We ran r2SCAN on WRh3Ga2 in P4/mmm and found that its unit-cell volume is 83.10 Å³, its number of atoms in the cell is 6 and its volume per atom is 13.85 Å³.
When LiO2 in P21/c is calculated with WC (remark: doubtful: it relaxed to a cell whose proportions differ from the given one's by over 8%), the unit cell volume is 114.8 Å³ and the number of atoms in the cell is 12.
When LuAg5 in C2/m is calculated with HISS+SOC, the volume of the conventional unit cell is 229.9 Å³, the number of formula units Z is 2 and the volume per atom is 19.16 Å³.
We ran Stillinger-Weber (force field) on Cd6Te2S3Se in Cm and found that its conventional cell volume is 675.0 Å³ and its number of atoms in the cell is 24.
When MgPb in Pmma is calculated with PBEsol, the conventional cell volume is 101.0 Å³ and the number of atoms in the cell is 4.
We ran PET-OMat-S (machine-learned potential) on SrMgAg2Ga2 in P-3m1 and found that its unit cell volume (6 atoms) is 134.9 Å³.
When MgSc2Al in Fm-3m is calculated with PBEsol, the volume of the conventional unit cell is 324.7 Å³ and the number of atoms in the cell is 16.
When W2MoCo3 in Pmm2 is calculated with PET-OMat-S (machine-learned potential), the unit cell volume is 79.52 Å³ and the number of formula units Z is 1.
We ran PET-OMat-S (machine-learned potential) on Cu7AuAg4Sn4 in P-43m and found that its unit cell volume (Z = 1) is 266.4 Å³ and its volume per atom is 16.65 Å³.
When zinc-blende GaN in F-43m is calculated with LDA, the unit cell volume (8 atoms) is 88.69 Å³.
We ran PET-OMAD-S (machine-learned potential) on BeZn5S5Se in P3m1 and found that its unit cell volume (12 atoms) is 226.9 Å³.
We ran PBEsol on CsNdTe2 in R-3m (remark: not the ground state) and found that its cell volume (hexagonal axes, 12 atoms) is 480.4 Å³.
We ran HSE06 on TbCu3S3 in R-3 and found that its unit cell volume (hexagonal axes) is 752.2 Å³, its number of formula units Z is 6 and its volume per atom is 17.91 Å³.
When CsAlSi in P-6m2 is calculated with HSE06, the unit cell volume (3 atoms) is 97.55 Å³.
When Hf2SnN4 in Fd-3m is calculated with r2SCAN, the volume of the conventional unit cell is 742.0 Å³ and the number of atoms in the cell is 56.
When GaAlSeS in P6_3mc is calculated with r2SCAN, the cell volume V (8 atoms) is 192.7 Å³ and the volume per atom is 24.09 Å³.
When Cs3RbBr4 in Pm-3m is calculated with PBE, the unit cell volume is 391.2 Å³ and the number of formula units Z is 1.
We ran r2SCAN+U+rVV10 on CsCuCoBr5 in P-1 and found that its volume of the unit cell is 469.4 Å³ and its number of atoms in the cell is 16.
When MgTi4N5 in Immm is calculated with r2SCAN+rVV10, the unit cell volume (Z = 2) is 189.4 Å³ and the volume per atom is 9.470 Å³.
We ran MACE-MPA-0 (machine-learned potential) on Sn5SeTe4 in R-3m and found that its cell volume V (hexagonal axes) is 948.5 Å³, its number of atoms in the cell is 30 and its volume per atom is 31.62 Å³.
We ran PBEsol on GaAl2P3 in Imm2 and found that its cell volume (Z = 2) is 244.2 Å³.
When Si2GeSn in Pmma is calculated with LDA, the conventional cell volume is 186.2 Å³ and the number of formula units Z is 2.
When MgGaAlS3Se in Cm is calculated with MACE-MPA-0 (machine-learned potential), the unit-cell volume (Z = 4) is 660.1 Å³ and the volume per atom is 23.57 Å³.
We ran r2SCAN+rVV10 on Cs3AsO3S in P2_1/m and found that its cell volume is 404.0 Å³ and its number of atoms in the cell is 16.
We ran r2SCAN on Ba2AuTlO4 in P4/mmm and found that its unit-cell volume is 157.7 Å³ and its number of atoms in the cell is 8.
We ran SevenNet-l3i5 (machine-learned potential) on BaGaF5 in C2/c and found that its volume of the conventional unit cell (Z = 4) is 499.3 Å³.
We ran HSE06 on Au2AgSb2Sn in P-4m2 and found that its unit cell volume (Z = 1) is 146.0 Å³.
When Sr2HfPtO6 in C2/m is calculated with r2SCAN+D3(BJ)-ATM, the unit cell volume (20 atoms) is 257.6 Å³.
We ran HSE06 on MoIrPt8 in P4/m and found that its cell volume V is 149.3 Å³, its number of formula units Z is 1 and its volume per atom is 14.93 Å³.
We ran PET-OMAD-S (machine-learned potential) on TaWCSi in R3m (remark: doubtful: it relaxed to a cell whose proportions differ from the given one's by over 8%) and found that its conventional cell volume (hexagonal axes) is 157.9 Å³, its number of atoms in the cell is 12 and its volume per atom is 13.16 Å³.
When BaInGeH in P3m1 is calculated with r2SCAN+rVV10, the unit cell volume (20 atoms) is 481.6 Å³.
When SrCl2 in Pnnm is calculated with r2SCAN, the unit-cell volume is 197.5 Å³ and the number of atoms in the cell is 6.